tetragonal Bi2TmO4Cl (space group P4/mmm) / HISS (remark: other calculations of this phase find no net moment) / total spin moment 2.0 μB per formula unit
tetragonal In3AgAs2Te2 (space group P-4m2) / HSEsol / total spin moment 0.00 μB per formula unit
monoclinic La2C2Cl (space group C2/c) / r2SCAN+rVV10 / total spin moment 0.00 μB per formula unit
C15 Mo2Zr (space group Fd-3m) / DFT (PBE) / total spin moment 0.00 μB per formula unit
rock-salt EuTe / PBE0 (remark: in its own antiferromagnetic order) / total spin moment 0.00 μB per formula unit
tetragonal ZnBe2As2 (space group P-421m) / r2SCANh / total spin moment 0.00 μB per formula unit
monoclinic FeNaO2 (space group Cc) / r2SCAN+U / total spin moment 0.00 μB per formula unit
monoclinic Na4P2S6 (space group C2/m) / r2SCAN meta-GGA / total spin moment 0.00 μB per formula unit
tetragonal ScI (space group P4/nmm) / r2SCAN+rVV10 / total spin moment 0.00 μB per formula unit
cubic HgY3N (space group Pm-3m) / r2SCAN meta-GGA / total spin moment 0.00 μB per formula unit
triclinic Cd2FeRuP4O14 (space group P-1) / r2SCAN+D4 (remark: the magnetic order is undecided) / total spin moment 0.00 μB per formula unit
cubic Co7W (space group Fm-3m) / DFT-LDA / total spin moment 6.59 μB per formula unit
tetragonal Sn2Mn4Ac (space group P42/mnm) / r2SCAN meta-GGA / total spin moment 0.00 μB per formula unit
Mn6Al2O (space group P-3m1) / r2SCAN meta-GGA (remark: another spin order may be lower) / total spin moment 20.86 μB per formula unit
monoclinic GaInCo4Y4 (space group C2) / r2SCAN+rVV10 (remark: another spin order may be lower) / total spin moment 1.91 μB per formula unit
orthorhombic CrNb3TiN5 (space group Imm2) / r2SCAN meta-GGA (remark: another spin order may be lower) / total spin moment 2.31 μB per formula unit